## beta-gallium sesquioxide (space group C2/m), complex formed by S on the O site and the Ga self-interstitial
HSE06 results
remark: S_O–Ga_i(+5) may not be converged
binding energy ((S_O–Ga_i)⁵⁺ from S_O²⁺ + Ga_i³⁺, positive means attraction): -0.93 eV

## Ba1 Cu1 Nd2 O5 (space group P4/mbm), for T = 600 K
r2SCAN results
third-order force as a percentage of the second-order force for classical thermal displacements: 21
4ph percentage of the scattering rate of heat-carrying modes: 14
100 × κC/(κP + κC): 26

## Cl5 Ge1 K2 Li1 (space group Cmc21)
r2SCAN+rVV10 results
mh* along c: 1.4 m_0
hole eff. mass (a direction): 1.8 m_0

## C13H10CuN2O4 (space group P21)
r2SCAN+rVV10 results
ΔEf: -0.25 eV per atom